{"formula": "ilmenite-type CdSnO3", "case": "uniaxially strained by +1.5% along [11-20]", "xc": "DFT-HSE06", "volume [Å³/atom]": 13.0}
{"formula": "La4IrSn3", "sg": "Pmm2, No. 25", "xc": "DFT-r2SCAN", "volume [Å³/atom]": 30.3}